| Formula | Space group | Theory | Heat of formation [eV/atom] |
|---|---|---|---|
| Cs$_2$ScLuS$_4$ | P$\bar{3}$m1 | PET-MAD-S 1.6+D3(BJ) (machine-learned potential) | -2.15 |